## Rh2CuO4 (No. 141)
HSE results
calculated E_g: 1.18 eV

## GaPO3Se (No. 1)
HSE results
calculated E_g: 4.29 eV

## K2RbI3 (No. 164)
GW (G0W0 from HSE06) results
calculated E_g: 6.53 eV

## FeCaOTe (No. 11)
B3PW91 results
calculated E_g: 2.87 eV